{"formula": "Au2Al", "sg": "#12", "xc": "DFT-r2SCAN", "unit cell volume (12 atoms) [Å³]": 205.3}
{"formula": "C9H14F6N2O4", "sg": "#4", "xc": "SevenNet-0+D3(BJ) (machine-learned potential)", "volume of the conventional unit cell [Å³]": 636.7, "number of atoms in the cell": 70, "volume per atom [Å³]": 9.096}
{"formula": "CoPd2IrGe8", "sg": "#5", "xc": "PET-OMAD-S (machine-learned potential)", "volume of the conventional unit cell (24 atoms) [Å³]": 384.6}
{"formula": "HfZrSnS3Se3", "sg": "#8", "xc": "PET-OMAD-S+D3(BJ) (machine-learned potential)", "conventional cell volume (18 atoms) [Å³]": 395.6}
{"formula": "magnesium metatitanate", "sg": "#155", "xc": "DFT-PBEsol", "cell volume V (hexagonal axes, 30 atoms) [Å³]": 321.1, "volume per atom [Å³]": 10.70}
{"formula": "Lu5Ir2", "sg": "#15", "xc": "r2SCAN+SOC", "unit-cell volume (28 atoms) [Å³]": 672.7}
{"formula": "Zn2SnSiAs4", "sg": "#1", "xc": "PET-OMat-S (machine-learned potential)", "cell volume V [Å³]": 390.1, "number of formula units Z": 2, "volume per atom [Å³]": 24.38}
{"formula": "wurtzite-stannite Cu2MgSiS4", "xc": "r2SCAN+D3", "unit cell volume (Z = 2) [Å³]": 293.1}
{"formula": "AgHgSI", "sg": "#10", "xc": "r2SCAN+rVV10", "volume of the conventional unit cell [Å³]": 225.1, "number of formula units Z": 2, "volume per atom [Å³]": 28.14}
{"formula": "Sr2TeSe2", "sg": "#139", "xc": "DFT-r2SCAN", "conventional cell volume [Å³]": 311.8, "number of atoms in the cell": 10}
{"formula": "Sc3InAl2N6", "sg": "Amm2", "xc": "PET-MAD-S 1.6 (machine-learned potential)", "volume of the conventional unit cell [Å³]": 254.6, "number of atoms in the cell": 24}
{"formula": "Nb3Cr8Al", "sg": "#156", "xc": "DFT-r2SCAN", "cell volume V (Z = 1) [Å³]": 161.8}
{"formula": "β-silver mercury iodide", "xc": "DFT-PBE", "unit cell volume (Z = 2) [Å³]": 563.9, "volume per atom [Å³]": 40.28}
{"formula": "gold monosulfide", "sg": "#216", "xc": "PW91", "conventional cell volume [Å³]": 183.9, "number of formula units Z": 4}
{"formula": "GaAl2PAs2", "sg": "I-4m2", "xc": "DFT-r2SCAN", "unit-cell volume (Z = 2) [Å³]": 264.0}
{"formula": "VCoSi", "sg": "#166", "xc": "SevenNet-0 (machine-learned potential)", "unit-cell volume (hexagonal axes, 18 atoms) [Å³]": 246.7, "volume per atom [Å³]": 13.71}
{"formula": "lanthanum hexaboride", "sg": "#221", "xc": "DFT-r2SCAN", "volume of the conventional unit cell (7 atoms) [Å³]": 71.60, "volume per atom [Å³]": 10.23}
{"formula": "MnSn2", "sg": "I4/mcm", "xc": "DFT-r2SCAN", "unit-cell volume [Å³]": 252.8, "number of formula units Z": 4, "volume per atom [Å³]": 21.07}
{"formula": "Ag3BiSe4", "sg": "#121", "xc": "vdW-DF-cx", "cell volume (16 atoms) [Å³]": 461.1, "volume per atom [Å³]": 28.82}
{"formula": "InPd", "sg": "#194", "xc": "MACE-MPA-0 (machine-learned potential)", "cell volume [Å³]": 84.63, "number of formula units Z": 2}
{"formula": "CsTlCoO2", "sg": "#66", "xc": "PBE+U", "volume of the conventional unit cell [Å³]": 810.0, "number of formula units Z": 8, "volume per atom [Å³]": 20.25}
{"formula": "perovskite potassium magnesium trifluoride", "sg": "#221", "xc": "DFT-r2SCAN", "unit-cell volume (Z = 1) [Å³]": 62.60, "volume per atom [Å³]": 12.52}
{"formula": "WCu5", "sg": "#155", "xc": "DFT-HSE06", "conventional cell volume (hexagonal axes) [Å³]": 229.2, "number of atoms in the cell": 18, "volume per atom [Å³]": 12.74}
{"formula": "AlSr2VO6", "sg": "P4/mmm", "xc": "DFT-PBEsol", "volume of the conventional unit cell (10 atoms) [Å³]": 110.1}